First-principles data

Fddd Sc2Te3(001) grown on P63/mmc AgAlO2(10-10)
functional: r²SCAN+rVV10 with HSE06 band edges
VBO (Sc2Te3 relative to AgAlO2): 2.44 eV
CBO (Sc2Te3 relative to AgAlO2): -0.10 eV

P-4m2 InGaAs2(112) [zincblende (110)] on I-42d CuInSe2(110), fit 2
functional: r²SCAN+rVV10
remark: not checked against measurements
VBO (InGaAs2 relative to CuInSe2): -0.05 eV
CBO (InGaAs2 relative to CuInSe2): 0.17 eV